{"formula": "ZrNiRuGa", "sg": "F-43m", "xc": "r²SCAN", "magnetic moment [Bohr magnetons per atom]": 0.17}
{"formula": "MgHf2Co3", "sg": "P4/mmm", "xc": "r²SCAN", "largest on-site spin moment (sphere-integrated) [Bohr magnetons]": 1.42}
{"formula": "La8Cu8MnO17", "sg": "P3m1", "xc": "r2SCAN+U", "K0 [GPa]": 105}
{"formula": "RhV3S8", "sg": "C2", "xc": "HSE06", "computed bandgap energy [eV]": 0.49}